1. orthorhombic Li2TaNbO6 (Amm2, no. 38): r2SCAN largest Ta–ligand distance in the first coordination shell 1.975 angstrom